| crystal | symmetry | system | theory | AMSET hole drift mobility at T = 300 K [cm²/(V s)] | AMSET thermopower at 300 K for 10¹⁹ cm⁻³ hole doping [μV/K] | p-type PF_max (AMSET, 300 K) [μW/(cm K²)] |
|---|---|---|---|---|---|---|
| silver iodide | Fm3̄m, cubic | temperature: 300, carriers: holes, doping: 19 | AMSET in r2SCAN with spin-orbit coupling | 23 | 308 | 26.9 |